Crystal	Symmetry	Theory	Mean Bader atomic volume of bismuth [Å³]	Mean Bader atomic volume of magnesium [Å³]	Mean Bader atomic volume of antimony [Å³]	Mean Bader atomic volume of oxygen [Å³]
BiMg2SbO6	R3	DFT (r2SCAN)	17.4	4.8	9.4	14.1